Calculated properties

formula  space group  system  functional  remark  transition level ε(1+/0) measured from the VBM [eV]  transition level ε(1+/0) measured down from the CBM [eV]
ScOCl  Pmmn, orthorhombic  F_O defect  r2SCAN+rVV10 with HSE06 band edges  further charges may be stable  4.78  1.22